DFT results

When Na2MnP2O7 (space group P-1) is calculated with r²SCAN+U, the heat capacity per unit mass at constant volume and 298 K is 0.761 J g⁻¹ K⁻¹.
We ran DFT (r2SCAN) on BaGeV2O8 (space group P-3) and found that its heat capacity per unit mass at constant volume and 298 K is 0.494 J g⁻¹ K⁻¹.
We ran DFT (r2SCAN) on Ag$_2$Al$_2$SSe$_3$ (space group C2, no. 5) and found that its heat capacity per unit mass at constant volume and 298 K is 0.339 J g⁻¹ K⁻¹.
We ran r²SCAN+rVV10 on ordered CdTe$_{0.75}$Se$_{0.25}$ (space group P$\bar{4}$3m, no. 215) and found that its heat capacity per unit mass at constant volume and 298 K is 0.213 J g⁻¹ K⁻¹.
We ran r²SCAN+rVV10 on C$_4$H$_6$O$_4$ (space group P2$_1$/c, no. 14) and found that its heat capacity per unit mass at constant volume and 298 K is 1.11 J g⁻¹ K⁻¹.
When YAgTe2O8 (space group I-4) is calculated with DFT (r2SCAN), the heat capacity per unit mass at constant volume and 298 K is 0.402 J g⁻¹ K⁻¹.
When BaP$_2$Si (space group C2/c, no. 15) is calculated with r²SCAN+rVV10, the heat capacity per unit mass at constant volume and 298 K is 0.382 J g⁻¹ K⁻¹.
We ran DFT (r2SCAN) on CsF$_3$Sn (space group Pnma, no. 62) and found that its heat capacity per unit mass at constant volume and 298 K is 0.373 J g⁻¹ K⁻¹.
We ran DFT (r2SCAN) on FOY (space group Pnma, no. 62) and found that its heat capacity per unit mass at constant volume and 298 K is 0.498 J g⁻¹ K⁻¹.
When Ni2FeNbO6 (space group R3) is calculated with r²SCAN+U, the heat capacity per unit mass at constant volume and 298 K is 0.531 J g⁻¹ K⁻¹.
When CaFGe (space group R$\bar{3}$m, no. 166) is calculated with DFT (r2SCAN), the heat capacity per unit mass at constant volume and 298 K is 0.523 J g⁻¹ K⁻¹.
When Br$_6$K$_4$Mg (space group R$\bar{3}$c, no. 167) is calculated with r²SCAN+rVV10, the heat capacity per unit mass at constant volume and 298 K is 0.405 J g⁻¹ K⁻¹.
When Ge$_2$Na$_2$S$_5$ (space group Cmcm, no. 63) is calculated with DFT (r2SCAN), the heat capacity per unit mass at constant volume and 298 K is 0.577 J g⁻¹ K⁻¹.
We ran DFT (r2SCAN) on F$_6$K$_2$Pt (space group P$\bar{3}$m1, no. 164) and found that its heat capacity per unit mass at constant volume and 298 K is 0.495 J g⁻¹ K⁻¹.
We ran DFT (r2SCAN) on MgO$_3$Ti (space group P$\bar{1}$, no. 2) and found that its heat capacity per unit mass at constant volume and 298 K is 0.745 J g⁻¹ K⁻¹.
We ran r²SCAN+rVV10 on In2Se3 (space group Cc) and found that its heat capacity per unit mass at constant volume and 298 K is 0.256 J g⁻¹ K⁻¹.